DFT results

We ran r2SCAN on trigonal SZn [P3m1, trigonal] (-2% isotropic strain within the (112̄0) plane) and found that its lowest q = 0 optical phonon frequency ν_opt (minus sign if imaginary) is 27.17 1/cm, its direction-averaged optical dielectric constant is 5.438 and its mean long-wavelength refractive index is 2.332. Experiment gives unstrained SZn (phase not stated) an electronic permittivity of 5.13 (square of refractive index). Experiment gives unstrained SZn (sphalerite, F-43m) a refractive index of 2.35 (at 589 nm).
When α-Bi (+3% strain along [11̄00], no Poisson relaxation) is calculated with BEEF-vdW, the lowest q = 0 optical phonon frequency ν_opt (minus sign if imaginary) is 76.54 1/cm.
When SrCa3O4 [Pm-3m] (+3% biaxial strain in the (001) plane) is calculated with r2SCAN+D3(BJ)-ATM, the lowest q = 0 optical phonon frequency ν_opt (minus sign if imaginary) is 125.1 1/cm, the direction-averaged optical dielectric constant is 3.514, the mean long-wavelength refractive index is 1.875 and the optical birefringence (extraordinary minus ordinary) is 0.009.
When cubic CoTa₂W [Fm3̄m, cubic] (using the Ta₂WRu cell parameters) is calculated with SevenNet-0 (machine-learned potential), the lowest q = 0 optical phonon frequency ν_opt (minus sign if imaginary) is -51.49 1/cm.
When monoclinic Cd₃S₃TeZn [Pm, monoclinic] is calculated with SevenNet-0 (machine-learned potential), the lowest q = 0 optical phonon frequency ν_opt (minus sign if imaginary) is 43.20 1/cm.
We ran PBEsol on orthorhombic HfO₈Ru₂Ti [Cmm2, orthorhombic] and found that its lowest q = 0 optical phonon frequency ν_opt (minus sign if imaginary) is 119.7 1/cm.
When rhombohedral MoS₆V₂ [R3̄, rhombohedral] is calculated with vdW-DF, the lowest q = 0 optical phonon frequency ν_opt (minus sign if imaginary) is -55.36 1/cm.
We ran r2SCAN+rVV10 on AuTlBr4 [C2/m] (-2.25% biaxial strain in the (010) plane) and found that its lowest q = 0 optical phonon frequency ν_opt (minus sign if imaginary) is 41.71 1/cm.